Simulation summary

Q: What does r2SCAN give for BaYSi4N7 in No. 186?
A: The ε_∞ is 4.88, the ε_ion is 7.54, the index of refraction is 2.21, the refractive index anisotropy (Δn) is 0.001, the sub-bandgap reflectance is 0.142 and the electronic dipole polarizability is 21.1 Å³ per formula unit.